Calculations on monoclinic CsGa(SeO3)2 (C2/m) with r²SCAN yield a per-atom electron population of the occupied Se(4p) states of 2.1, a selenium 4p band centre (filled states only, valence band top at zero) of -4.50 eV, a per-atom electron population of the occupied O(2p) states of 4.9 and an oxygen 2p band centre (filled states only, valence band top at zero) of -2.31 eV.

Calculations on a (100)-oriented cubic GdPt4In surface (F-43m) (terminated by half a layer of Gd, with 2 Pt beneath) with r²SCAN yield an E_vac − EF of 3.63 eV.

With GW (G0W0 from HSE06), we obtain for monoclinic Hg3Se2Te (C2) a theoretical bandgap energy of 1.13 eV.

Calculations on CaAu2S2 (I41/amd) with r²SCAN yield a volume per atom of 22.3 Å³/atom.

With HSE12s, we obtain for a neutral Mg-on-Pt antisite (site 2 of 4) in MgPt9Al2 (P4/mmm) (48-atom cell) a near-Fermi-level density of states (DOS, window half-width ≈ 0.4 eV) of 0.468 states/eV per atom.

Calculations on orthorhombic CdZn4S2Se3 (Imm2) (-2% biaxial strain in the (100) plane) with GGA-PBEsol yield a hole conductivity effective mass (directional harmonic mean) of 0.264 m₀, an energy difference ΔE with respect to the unstrained lattice of 6.696 meV per atom and a ⟨σ∥⟩ (tension positive) of -2.438 GPa.

With r²SCAN, we obtain for rhombohedral Y3Pd8Zn (R3m) a nearest-neighbour Pd–Pd distance of 2.66 Å, a minimum Pd–Zn interatomic distance of 2.79 Å and a minimum Y–Pd interatomic distance of 2.95 Å.

Calculations on orthorhombic Y2S2Se (Imm2) with HSE yield an energy relative to the Immm ordering of 33.21 meV per atom.